With PET-MAD-S 1.6 (machine-learned potential), we obtain for As1 Ga1 In3 Sb3 (space group Pm) a Debye temperature from elastic constants of 215.5 K. With GGA-PBEsol, we obtain for Cu2 S3 (space group Fdd2) a Debye temperature from elastic constants of 325.8 K. Calculations on B2 MoW ((1+1) SL) with optB88-vdW yield a Debye temperature from elastic constants of 398.4 K. With LDA, we obtain for Ca2OS (space group R-3m) a Debye temperature from elastic constants of 544.6 K. Calculations on Hf3V4N7 (space group C2/m) (on the lattice of Hf3Nb4N7) with r²SCAN yield a Debye temperature from elastic constants of 505.1 K. With GGA-PBEsol, we obtain for Al1 Au2 Cd1 (space group P4/mmm) a Debye temperature from elastic constants of 163.7 K. Calculations on Ag1 As1 Cu1 O3 (space group Pc) with GGA-PBEsol yield a Debye temperature from elastic constants of 275.8 K.